[r²SCAN with spin–orbit coupling] TaFeIrAl (space group F-43m): MAE per unit volume = -3.62 MJ/m³, anisotropy energy E_ani = -1.3 meV per magnetic atom
[v2-sregTM] Fe2ZnAl (space group P4/mmm): average DOS within approximately ±0.4 eV of the Fermi level = 0.606 states/eV per atom, spin polarization ratio near the Fermi energy = -48.90 %, highest spin moment of any atom = 2.142 μB
[r2SCAN meta-GGA] Mg3NbPt12 (space group P4/mmm): ωp = 4.02 eV, RMS Fermi velocity = 3.61 ×10⁵ m/s, bulk resistivity × electron mean free path = 12.0 ×10⁻¹⁶ Ω m², min. plasma freq. = 3.14 eV, largest principal plasma frequency = 4.40 eV, figure of merit ρλ along the optimal transport axis = 10.0 ×10⁻¹⁶ Ω m²
[HSE06 hybrid DFT] LiPuOTe (space group P4/nmm): calculated band gap Eg = 2.32 eV
[r2SCAN meta-GGA] SiGeS4 (space group I-4), (1,1) superlattice: heat of formation = -0.59 eV per atom
[SCAN] Ta2ZrTiN4 (space group P3m1): average DOS within approximately ±0.2 eV of the Fermi level = 0.335 states/eV per atom
[r²SCAN with HSE06's shift] a-Sb46Te21S19Sn14 (remark: a learned potential made the glass): refractive index at a wavelength of 1550 nm = 5.113
[r2SCAN meta-GGA] EuAgAs (space group P63/mmc): Vzz(As) = -9.88 ×10²¹ V/m², EFG asymmetry parameter η at the As site = 0.00, abs(CQ) for As = 74.3 MHz, position of the highest-frequency peak in the arsenic NQR spectrum = 37.2 MHz
[MS-B86bl] Sn2Bi2Te3Se3 (space group P-1), (2,2) superlattice: average DOS within approximately ±0.4 eV of the Fermi level = 0.374 states/eV per atom
[r2SCAN meta-GGA] YPd7Sb2 (space group I4/mmm): elastic constant C11 = 148 GPa, elastic constant C12 = 114 GPa, elastic constant C13 = 123 GPa, elastic constant C33 = 163 GPa, elastic constant C44 = 58.7 GPa, elastic constant C66 = 42.8 GPa
[r²SCAN with HSE06 band edges] Cu2GeS3 (space group Imm2), F on S's site, site 2b at 0 0.5 0.26, in the growth that favours it most: charge-state -1 formation energy (EF at the VB maximum) = 1.62 eV
[DFT-LDA] Zr8Sn3Ge (space group I4mm): average DOS within approximately ±0.4 eV of the Fermi level = 0.814 states/eV per atom
[r²SCAN+rVV10] 1L GeSe/Ru(11-20) interface (remark: the sheet didn't stay whole): unrelaxed work of separation W_sep = 4.349 J/m^2, contact work function = 4.421 eV
[r2SCAN meta-GGA] Na2MgSiO4 (space group Pna21): rigidity modulus = 35.0 GPa, Young's modulus (Y) = 91.5 GPa, Poisson's ratio σ = 0.31, volumetric mass density = 2.67 g cm⁻³, incompressibility K = 75.9 GPa, universal elastic anisotropy (AU) = 1.0
[r2SCAN meta-GGA] Ti3CuAl2C (space group Fd-3m): reflectance at 450 nm = 47 %, reflectance at 550 nm = 53 %, reflectance at 633 nm = 53 %, reflectance at 650 nm = 53 %
[DFT (PBEsol)] HfTiGe2O8 (space group I-4), 8 GPa: average volume per atom = 9.5 Å³ per atom
[r2SCAN meta-GGA] V6GaSb (space group Amm2): shortest V–V bond length = 2.47 Å, V–Ga nearest-neighbor distance = 2.60 Å, V–Sb nearest-neighbor distance = 2.65 Å
[r²SCAN+U] KCoTeO6 (space group P312): Co–O nearest-neighbor distance = 1.85 Å, Te–O nearest-neighbor distance = 1.93 Å, K–O nearest-neighbor distance = 2.74 Å
[r2SCAN meta-GGA] Ca2BN2Cl (space group Pnma): elastic constant C11 = 102 GPa, elastic constant C12 = 40.0 GPa, elastic constant C13 = 60.2 GPa, elastic constant C22 = 99.4 GPa, elastic constant C23 = 44.0 GPa, elastic constant C33 = 115 GPa
[r2SCAN meta-GGA] Y2Ir2Si2C (space group C2/m): heat of formation = -0.91 eV per atom
[HSE06 hybrid DFT] Cd2BaP2 (space group I4/mmm): average volume per atom = 24.9 Å³ per atom
[r²SCAN+rVV10] BaSrMgS3 (space group Pnma): Ba root mean square displacement (1D RMSD) at 0 K = 0.039 Å, Sr root mean square displacement (1D RMSD) at 0 K = 0.044 Å, Mg root mean square displacement (1D RMSD) at 0 K = 0.055 Å, S root mean square displacement (1D RMSD) at 0 K = 0.055 Å
[r2SCAN meta-GGA] Bi2Ge3O9 (space group P63/m): electron occupation of the 4p subshell per germanium atom = 1.0, germanium 4p band centre (filled states only, valence band top at zero) = -4.40 eV, electron occupation of the 2p subshell per oxygen atom = 5.0, oxygen 2p band centre (filled states only, valence band top at zero) = -2.67 eV
[PBE0] α-CaF2, Y incorporated on the Ca sublattice (Y_{Ca}): metastable (0/+) charge transition level above the VBM = 9.28 eV
[LDA (VWN)] CsSrH3 (space group Pm-3m), +2% uniaxial strain along [001]: calculated minimum vertical band gap = 2.399 eV
[HSE06 hybrid DFT] MgB2GeO6 (space group R-3), 2 GPa: average volume per atom = 8.6 Å³ per atom
[DFT (PBEsol)] Nb3SiC3 (space group P63/mmc): volumetric mass density = 6.96 g cm⁻³, energy relative to the most stable decomposition products = 125 meV atom⁻¹, density of states at the Fermi level = 0.39 per eV per atom
[r2SCAN meta-GGA] Ta2SeS2 (space group P21/m): heat of formation = -1.07 eV per atom
[r2SCAN meta-GGA] Nb3Co3C (space group Fd-3m): Vzz(Nb) = -10.1 ×10²¹ V/m², EFG asymmetry parameter η at the Nb site = 0.08, abs(CQ) for Nb = 78.4 MHz, position of the highest-frequency peak in the niobium NQR spectrum = 13.1 MHz, Vzz(C) = -0.16 ×10²¹ V/m², EFG asymmetry parameter η at the C site = 0.00
[r2SCAN meta-GGA] Fr3ThF7 (space group Cm): Th–F nearest-neighbor distance = 2.28 Å, Fr–F nearest-neighbor distance = 3.00 Å
[r²SCAN with spin–orbit coupling] Cr2CAs (space group P63/mmc): μ_orb of As (spins ∥ a) = 0.001 μB
[r2SCAN meta-GGA] Ni3Ir3Ga2 (space group Pmmm): average volume per atom = 12.7 Å³ per atom